First-principles data

1. LiUBrF4 (space group C2/m): r2SCAN+U Vzz(Li) 0.109 ×10²¹ V/m², Li quadrupolar asymmetry parameter ηQ 0.50, size of the Li NMR quadrupolar coupling CQ 0.106 MHz, max. NQR freq. (Li) 0.055 MHz, Vzz(Br) 9.19 ×10²¹ V/m², Br quadrupolar asymmetry parameter ηQ 0.96